Simulation summary

r²SCAN predicts that Er1 F6 Na3 (R3, No. 146) has a formation energy of -3.6 eV/atom.
r²SCAN gives Ba1 F1 Ru1 Sb1 (P4/nmm, No. 129) a formation energy of -1.9 eV/atom.
r²SCAN+rVV10 predicts that K2 P4 S11 (P1, No. 1) has a formation energy of -0.5 eV/atom.
r²SCAN+rVV10 gives I1 O6 Rh1 Sr1 (P312, No. 149) a formation energy of -1.4 eV/atom.